Calculated properties

Crystal & Space group & Case & Functional & Result & experimental value \\
\hline
wurtzite AlN & P6$_3$mc, #186 & at a pressure of 6 GPa & optB88-vdW & calculated bandgap energy 4.55 eV & AlN (P63mc) at ambient pressure: band gap 6.3 eV (direct) \\
BeZn3S4 & P-43m & - & PET-OMAD-S (machine-learned potential) & cell volume per atom 17.8 Å³ per atom & - \\
half-Heusler MgCuBi & - & - & r²SCAN & volumetric mass density 7.66 g/cm^3; energy relative to competing phases 29 meV atom⁻¹; atomization energy per atom 2.78 eV/atom; electronic density of states at the Fermi level N(E$_F$) 0.15 per eV per atom & - \\
monoclinic K$_2$VMo$_5$S$_6$ & Pm, #6 & - & r²SCAN+rVV10 & magnetization M 0.00 μB/atom & - \\